Calculated properties

Task: estimate the DFT-HSE06 result for HP3-silicon disulfide(101) (top layer half a plane of S, then S and Si, from the bulk band edges).
Answer: surface EA 4.35 eV

Q: What does BEEF-vdW give for a (11-20) film of Ga4N3P (about 8 Å thick (on the ordered crystal's own axes), with Sb for the outermost P)?
A: The EA is 4.41 eV.

Q: What does DFT-r2SCAN give for DyMoB$_4$(010) [Pbam] (top layer B, then B and Dy, from the bulk band edges) (remark: 4f levels left out)?
A: The surface EA is 4.13 eV.

Task: estimate the r2SCAN+D3(BJ) result for a sheet of ZrSn$_2$Se$_6$ [R-3] (1 layer).
Answer: surface EA 5.78 eV

Task: estimate the r2SCAN+U result for Ba$_3$Cr$_2$WO$_9$(10-12) [P6$_3$/mmc] (top layer half a plane of Ba, then BaO$_2$, from the bulk band edges).
Answer: surface EA 1.14 eV

Q: What does DFT-PBEsol give for CaScAuTe$_3$(110) [P2$_1$/m] (10.9 Å film)?
A: The surface EA is 3.84 eV.

Q: What does DFT-r2SCAN give for K$_4$InBr$_5$(001) [I4/m] (9.8 Å film)?
A: The surface EA is 1.65 eV.

Task: estimate the rev-vdW-DF2 result for YSiO(11-20) [R-3m] (3.8 Å film).
Answer: surface EA 3.47 eV

Q: What does r2SCAN+D3(BJ) give for a sheet of In$_2$Po$_5$ [C2/m] (1 layer)?
A: The surface EA is 3.63 eV.

Q: What does r2SCAN+U give for Ba$_2$FeGe$_2$O$_7$(110) [P-42$_1$m] (top layer Ba, then 2 O, from the bulk band edges)?
A: The surface EA is 1.09 eV.

Q: What does HISS+SOC give for Ta$_2$SnO$_6$(110) [C2/m] (7.1 Å film)?
A: The surface EA is 2.42 eV.

Task: estimate the DFT-HSE06 result for the (11-20) surface of GaAlPAs [P3m1] (7.8 Å film).
Answer: surface EA 3.68 eV